Computed values

cubic RuS2 (100) on top of tetragonal AgLaOS (001) by r²SCAN+rVV10 → shortest distance across 2.52 Å, interface dipole 0.354 eV